Q: What does r²SCAN+rVV10 give for NaPd₄Cd₈ (I4/mmm, tetragonal)?
A: The work of adhesion to Mg(0001) by r2SCAN+rVV10 is 1.91 J/m² and the wetting ratio with Mg(0001) by r2SCAN+rVV10 is 1.35.